| formula | symmetry | functional | volumetric mass density [g/cm^3] | atomisation energy per atom [eV per atom] |
|---|---|---|---|---|
| orthorhombic CoMnSi2N4 | P2221 | DFT (r2SCAN) | 4.56 | 5.43 |